Calculated properties

Ca2Ag5Zn2Al (space group P4/mbm); r2SCAN; unit cell volume (Z = 2) 390.6 Å³
YNi (space group P2₁/m); PBEsol; unit cell volume 77.23 Å³; number of atoms in the cell 4
Ra2TeF2 (space group I4/mmm); r²SCANh; unit cell volume (Z = 2) 291.4 Å³
Ca₄In₄Sb₃As (space group R3m); PBEsol; unit cell volume (hexagonal axes) 1064 Å³; number of atoms in the cell 36; volume per atom 29.57 Å³
Rh2VGe (space group Fm-3m); r2SCAN; unit cell volume 223.0 Å³; number of atoms in the cell 16
Mn3Co6In2Sb (space group P-3m1); PBE; unit cell volume 160.7 Å³; number of formula units Z 1; volume per atom 13.39 Å³
La2CoSi2 (space group C2/m); PBEsol; unit cell volume (20 atoms) 427.7 Å³
Tl₂PuO₂F₄ (space group C2/m); r²SCAN+U; unit cell volume (18 atoms) 320.2 Å³
Ni3Ag3Sn2 (space group Pmm2); PBEsol; unit cell volume (Z = 1) 122.2 Å³
BaLaZn₂In₂ (space group P-3m1); HSE06; unit cell volume (6 atoms) 173.8 Å³
ZnHg₃S₃Se (space group R3m); PBEsol; unit cell volume (hexagonal axes) 592.4 Å³; number of atoms in the cell 24
TaC (space group P-62m); r2SCAN; unit cell volume (6 atoms) 72.69 Å³
trigonal Te (space group P3121); PET-OMat-S (machine-learned potential) (remark: doubtful: it relaxed to a cell whose proportions differ from the given one's by over 8%); unit cell volume (3 atoms) 105.5 Å³
Cu2GeSiAs4 (space group I-42m); PET-MAD-S 1.6 (machine-learned potential); unit cell volume 331.9 Å³; number of formula units Z 2
SrCaTi₂O₆ (space group I4mm); PBEsol; unit cell volume (20 atoms) 234.6 Å³; volume per atom 11.73 Å³
GeTe (space group Pnma); r²SCAN+D4; unit cell volume 226.0 Å³; number of formula units Z 4
LiAuS (space group Fddd); r²SCAN+rVV10; unit cell volume (Z = 16) 894.7 Å³
Co2FePd (space group P4/nmm); r2SCAN; unit cell volume (8 atoms) 97.98 Å³
Zn₂GeS₄ (space group I-4); HSE06; unit cell volume (14 atoms) 294.0 Å³
CoCu (space group P63/mmc); PBEsol; unit cell volume 43.54 Å³; number of formula units Z 2
Na₄Ca₄La₂O₉ (space group Cmmm); r2SCAN; unit cell volume 577.2 Å³; number of atoms in the cell 38; volume per atom 15.19 Å³
CaCu2O4 (space group Pmna); r2SCAN; unit cell volume 170.3 Å³; number of formula units Z 2
C₃NBr (space group P2₁/m); r²SCAN+D4; unit cell volume 188.3 Å³; number of atoms in the cell 10; volume per atom 18.83 Å³
AgZn₂GaS₄ (space group I-42m); PET-MAD-S 1.6 (machine-learned potential); unit cell volume 328.4 Å³; number of formula units Z 2
Nb4W3Mo2 (space group P-3m1); r²SCAN+SOC; unit cell volume 150.0 Å³; number of atoms in the cell 9
MgSc₂O₄ (space group Cmce); PBEsol; unit cell volume (Z = 4) 318.9 Å³; volume per atom 11.39 Å³
Sr₃WO₄F₄ (space group I-42m); r2SCAN; unit cell volume (24 atoms) 381.6 Å³; volume per atom 15.90 Å³
RuAgCo (space group P3m1); PBEsol; unit cell volume 81.61 Å³; number of atoms in the cell 6; volume per atom 13.60 Å³
LiAsSe2 (space group R3m); LDA; unit cell volume (hexagonal axes) 240.6 Å³; number of formula units Z 3
ScNi₃Si₂ (space group Pmmn); r2SCAN; unit cell volume 468.7 Å³; number of atoms in the cell 36
PdPbF₆ (space group R-3); PET-MAD-S 1.6 (machine-learned potential); unit cell volume (hexagonal axes) 367.8 Å³; number of atoms in the cell 24
perovskite TlNiO₃; r²SCAN+U; unit cell volume 214.6 Å³; number of atoms in the cell 20